Simulation summary

Q: What does DFT-r2SCAN give for K₄Sn₉ [P2₁/c, #14]?
A: The ΔE_f is -0.26 eV per atom.

Q: What does DFT-r2SCAN give for As₂BaCu₂(103) surface [I4/mmm, #139] (top layer Cu, then As)?
A: The electron work function is 3.43 eV.